compound & space group & functional & result \\
\hline
MgFeO2 & P4/mmm & DFT (PBEsol) & unit cell volume (4 atoms) 39.74 Å³ \\
Rb2NiF5 & P4/mmm & r2SCAN meta-GGA & volume of the conventional unit cell (8 atoms) 143.8 Å³; volume per atom 17.97 Å³ \\
FrK3Br4 & Cmmm & PET-MAD-S 1.6 (machine-learned potential) & conventional cell volume 649.3 Å³; number of atoms in the cell 16; volume per atom 40.58 Å³ \\
CuSnSbTe & R3m & MS-PBEl & unit cell volume (hexagonal axes) 358.9 Å³; number of atoms in the cell 12; volume per atom 29.91 Å³ \\
Ti2PtAl3 & P63/mmc & PET-OMat-S (machine-learned potential) & unit cell volume 190.1 Å³; number of atoms in the cell 12 \\
C6Al2Cl10N2Se4 & P-1 & r2SCAN+rVV10 & cell volume 550.3 Å³; number of atoms in the cell 24 \\
Li4CeP2 & R-3m & r2SCAN meta-GGA & volume of the unit cell (hexagonal axes, 21 atoms) 351.5 Å³ \\
Cu3Au-type Pt3Ge & - & PET-OMat-S (machine-learned potential) & volume of the unit cell 62.38 Å³; number of atoms in the cell 4 \\